DFT results

Task: estimate the PBE+D3(BJ) result for NbPCl (P-6m2).
Answer: conventional cell volume 220.6 Å³, number of formula units Z 4 and volume per atom 18.39 Å³

Q: What does HSE06 give for KYTa2O7 (I-4m2)?
A: The conventional cell volume (Z = 2) is 302.1 Å³ and the volume per atom is 13.73 Å³.

Task: estimate the r2SCAN+rVV10 result for HgCdZn (C2/c).
Answer: conventional cell volume 489.1 Å³ and number of atoms in the cell 24

Q: What does r2SCAN+rVV10 give for KTlCdBr6 (P312)?
A: The conventional cell volume (Z = 1) is 304.5 Å³.

Task: estimate the PBEsol result for CoPdNi4 (P3m1).
Answer: conventional cell volume (Z = 1) 67.44 Å³

Q: What does PBE+U give for Sr2InFeO5 (Ima2)?
A: The conventional cell volume is 527.8 Å³ and the number of atoms in the cell is 36.

Task: estimate the HSE06 result for Ag2InAsTe4 (I-4).
Answer: conventional cell volume (Z = 2) 544.8 Å³ and volume per atom 34.05 Å³

Q: What does r2SCAN give for Ta3S2 (Aem2)?
A: The conventional cell volume is 733.2 Å³, the number of atoms in the cell is 40 and the volume per atom is 18.33 Å³.

Task: estimate the r2SCAN result for K3Gd(PO4)2 (P21/m).
Answer: conventional cell volume (28 atoms) 393.1 Å³

Q: What does PBEsol give for In3Te (R-3m)?
A: The conventional cell volume (hexagonal axes) is 341.2 Å³ and the number of atoms in the cell is 12.

Q: What does EAM (force field) give for Fe2Ni3Cu (P4/mmm)?
A: The conventional cell volume is 68.15 Å³ and the number of formula units Z is 1.

Task: estimate the PET-MAD-S 1.6 (machine-learned potential) result for In4ScAlAs4N2 (P3m1).
Answer: conventional cell volume 271.6 Å³, number of atoms in the cell 12 and volume per atom 22.64 Å³

Q: What does r2SCAN give for A15 Nb3Sn (Pm-3n)?
A: The conventional cell volume is 149.3 Å³ and the number of atoms in the cell is 8.

Q: What does PET-MAD-S 1.6+D3(BJ) (machine-learned potential) give for BeZn3S2Se2 (R3m)?
A: The conventional cell volume (hexagonal axes) is 466.0 Å³ and the number of formula units Z is 3.

Task: estimate the r2SCAN+rVV10 result for Cs2GeSbS4I (P21).
Answer: conventional cell volume (Z = 2) 604.3 Å³ and volume per atom 33.57 Å³

Q: What does r2SCAN give for TiO2 (P3221)?
A: The conventional cell volume is 177.0 Å³ and the number of formula units Z is 3.

Q: What does HSE06 give for HfB4O8 (Pnma)?
A: The conventional cell volume (52 atoms) is 425.9 Å³.

Task: estimate the PET-MAD-S 1.6 (machine-learned potential) result for RuCS (Pmn21).
Answer: conventional cell volume (6 atoms) 70.89 Å³ and volume per atom 11.81 Å³

Q: What does PBEsol give for GaIn6P2As5 (R3m)?
A: The conventional cell volume (hexagonal axes, Z = 3) is 1116 Å³ and the volume per atom is 26.58 Å³.

Q: What does r2SCAN give for Ti4NbGe3 (I4/mcm)?
A: The conventional cell volume (Z = 4) is 515.8 Å³ and the volume per atom is 16.12 Å³.

Task: estimate the vdW-DF-cx result for SrAg2GaSi (I4mm).
Answer: conventional cell volume (Z = 2) 207.0 Å³ and volume per atom 20.70 Å³

Q: What does PET-OMAD-S (machine-learned potential) give for TaNb2VO10 (Pm)?
A: The conventional cell volume is 184.0 Å³, the number of atoms in the cell is 14 and the volume per atom is 13.14 Å³.

Q: What does r2SCAN+D3 give for cadmium(II) hydroxide (Cmc21)?
A: The conventional cell volume is 205.4 Å³, the number of atoms in the cell is 20 and the volume per atom is 10.27 Å³.

Task: estimate the r2SCAN+rVV10 result for Rb2CuAuBr6 (I4/mmm).
Answer: conventional cell volume (Z = 2) 604.0 Å³